Computed values

Pb3SnS4 [R-3m], +2.4% biaxial strain in the (0001) plane | HISS | volume per atom: 26.5 A^3/atom